Computed values

Calculations on Ru7IrO16 in Immm with DFT (r2SCAN) yield a net magnetic moment of 0.63 μB per formula unit.
With DFT (LDA), we obtain for SnCu<sub>2</sub>GeO<sub>6</sub> in Pmm2 (remark: not the ground state) a net magnetic moment of 0.88 μB per formula unit.
With DFT-PBEsol, we obtain for Mn<sub>3</sub>Ge<sub>2</sub> in R-3m (remark: other calculations of this phase find no net moment) a net magnetic moment of 3.05 μB per formula unit.
With DFT (r2SCAN), we obtain for Ni<sub>9</sub>CoY<sub>2</sub> in Cmmm a net magnetic moment of 5.11 μB per formula unit.